We ran HSEsol on Pb2Pd (I4/mcm) and found that its unit cell volume (12 atoms) is 271.3 Å³ and its volume per atom is 22.61 Å³.
We ran PBEsol on HfGaP2F (Amm2) and found that its volume of the conventional unit cell is 186.3 Å³ and its number of atoms in the cell is 10.